Simulation summary

NaMgF3 in Pnma / PET-OMat-S (machine-learned potential) / volume of the conventional unit cell: 234.8 Å³ / number of atoms in the cell: 20
Cu2ScLa in Fm-3m / vdW-DF3-opt1 / volume of the conventional unit cell: 321.8 Å³ / number of formula units Z: 4
AlB2-type NbB2 in P6/mmm / r2SCAN+SOC / volume of the conventional unit cell (Z = 1): 27.69 Å³ / volume per atom: 9.231 Å³
Au3Cd2Si in R-3m / hybrid DFT (HSE06) / volume of the conventional unit cell (hexagonal axes): 332.0 Å³ / number of formula units Z: 3
Ir2ScLi5 in I-42d / DFT (r2SCAN) / volume of the conventional unit cell: 462.7 Å³ / number of formula units Z: 4 / volume per atom: 14.46 Å³
Cu7ScO12 in Im-3 / DFT (r2SCAN) / volume of the conventional unit cell: 371.7 Å³ / number of atoms in the cell: 40
B2 HgPr / DFT-PBE / volume of the conventional unit cell (2 atoms): 57.84 Å³
Nb4BN2 in Cmcm / DFT (r2SCAN) / volume of the conventional unit cell (28 atoms): 342.2 Å³ / volume per atom: 12.22 Å³
Bi4Ge3O12 in I-43d / hybrid DFT (HSE06) / volume of the conventional unit cell: 1193 Å³ / number of atoms in the cell: 76 / volume per atom: 15.70 Å³
body-centered cubic Ni / DFT-PBE / volume of the conventional unit cell: 21.96 Å³ / number of atoms in the cell: 2
CuSc2KO4 in C2/m / PET-MAD-S 1.6 (machine-learned potential) / volume of the conventional unit cell (16 atoms): 228.0 Å³
Rh4Ni3 in Cm / SevenNet-0 (machine-learned potential) / volume of the conventional unit cell: 182.1 Å³ / number of atoms in the cell: 14
beta-SeO2 in Pmc2_1 / r2SCAN+rVV10 / volume of the conventional unit cell: 167.2 Å³ / number of formula units Z: 4 / volume per atom: 13.93 Å³
Cd2Hg2Zn4Se7S in Pm / DFT-PBEsol / volume of the conventional unit cell: 399.4 Å³ / number of formula units Z: 1
Li2ZnSiSeSTe2 in P1 / DFT (r2SCAN) / volume of the conventional unit cell: 195.4 Å³ / number of atoms in the cell: 8 / volume per atom: 24.43 Å³
SnCa6Sr in P4/mmm / DFT-PBEsol / volume of the conventional unit cell (8 atoms): 291.1 Å³
Mo3Ti2S in P4/nmm / rev-vdW-DF2 / volume of the conventional unit cell (12 atoms): 188.4 Å³
WMg3O5 in C2/m / r2SCAN+U / volume of the conventional unit cell (Z = 4): 392.4 Å³
AlInSe2 in Cm / hybrid DFT (HSE06) / volume of the conventional unit cell: 186.2 Å³ / number of formula units Z: 2
CuNiZr2 in P2_1/m / DFT (r2SCAN) / volume of the conventional unit cell (Z = 2): 136.1 Å³
CuY in Pm-3m / DFT-PBE / volume of the conventional unit cell: 42.18 Å³ / number of atoms in the cell: 2
Sc2PN in P4/mmm / DFT-PBEsol / volume of the conventional unit cell: 59.08 Å³ / number of atoms in the cell: 4
FeSi2C6P6 in P-31m / rVV10 / volume of the conventional unit cell: 278.7 Å³ / number of formula units Z: 1 / volume per atom: 18.58 Å³
beta-FeP4 in C2/c / DFT (r2SCAN) / volume of the conventional unit cell: 567.2 Å³ / number of atoms in the cell: 40